First-principles data

Task: estimate the PBEsol+DMFT result for Sc₂CoAs [Amm2].
Answer: maximum long-time d-shell magnetic moment in the paramagnetic phase 0.268 μ_B and largest instantaneous d-shell magnetic moment 1.443 μ_B